Formula; Space group; System; Functional; Result
cubic BAs; F-43m; Si incorporated on the As sublattice complexed with Be incorporated on the B sublattice; DFT (r2SCAN); ΔE relative to the closest pair (lowest found, q = -2, d = 3.97 Å) -0.84 eV
α-quartz GeO₂; -; Y incorporated on the Ge sublattice complexed with F incorporated on the O sublattice; DFT (r2SCAN); "ΔE relative to the closest pair (lowest found, q = 0, d = 3.39 Å) 1.12 eV; ΔE relative to the closest pair (lowest found, q = 0, d = 3.42 Å) 1.43 eV; ΔE relative to the closest pair (lowest found, q = 0, d = 3.63 Å) 1.25 eV; ΔE relative to the closest pair (lowest found, q = 0, d = 4.08 Å) 1.24 eV"
monoclinic ZrO2; P21/c; Hf on Zr's site next to Ta on Zr's site; DFT (r2SCAN); ΔE relative to the closest pair (lowest found, q = +1, d = 4.56 Å) 0.00 eV
beta-Ga₂O₃; -; S incorporated on the O sublattice complexed with Cl incorporated on the O sublattice; DFT (r2SCAN); ΔE relative to the closest pair (lowest found, q = +1, d = 3.92 Å) 0.04 eV
m-HfO₂; -; Zr incorporated on the Hf sublattice complexed with Lu incorporated on the Hf sublattice; DFT (r2SCAN); ΔE relative to the closest pair (lowest found, q = -1, d = 4.54 Å) 0.01 eV
C-type Y₂O₃; -; O vacancy complexed with Ge incorporated on the Y sublattice; DFT (r2SCAN); ΔE relative to the closest pair (lowest found, q = +3, d = 4.97 Å) 1.19 eV
diamond-cubic Ge; -; B substitutional complexed with an As substitutional; DFT (r2SCAN); "ΔE relative to the closest pair (lowest found, q = 0, d = 4.01 Å) -0.01 eV; ΔE relative to the closest pair (lowest found, q = 0, d = 4.71 Å) 0.02 eV; ΔE relative to the closest pair (lowest found, q = 0, d = 5.68 Å) 0.06 eV"
wurtzite AlN; -; Li incorporated on the Al sublattice complexed with Ca incorporated on the Al sublattice; DFT (r2SCAN); ΔE relative to the closest pair (lowest found, q = -3, d = 4.37 Å) -0.19 eV
wurtzite GaN; -; S incorporated on the N sublattice complexed with P incorporated on the N sublattice; DFT (r2SCAN); ΔE relative to the closest pair (lowest found, q = +1, d = 4.5 Å) -0.06 eV
hexagonal La₂O₃; P-3m1; Y incorporated on the La sublattice complexed with Sr incorporated on the La sublattice; DFT (r2SCAN); "ΔE relative to the closest pair (lowest found, q = -1, d = 5.45 Å) -0.01 eV; ΔE relative to the closest pair (lowest found, q = -1, d = 5.51 Å) -0.04 eV"
CuAu-I ordered InGaAs₂; P-4m2; S incorporated on the As sublattice complexed with Be incorporated on the Ga sublattice, long-range-ordered alloy; DFT (r2SCAN); "ΔE relative to the closest pair (lowest found, q = 0, d = 4.84 Å) 0.17 eV; ΔE relative to the closest pair (lowest found, q = 0, d = 5.01 Å) 0.18 eV"
zinc-blende SiGe; F-43m; B on Si's site next to Sb on Si's site, an ordered alloy; DFT (r2SCAN); ΔE relative to the closest pair (lowest found, q = 0, d = 5.55 Å) 0.12 eV